DFT results

According to r2SCAN+rVV10, cubic BP(110)/cubic IrSb₃(110) has a shortest distance across of 2.18 Å.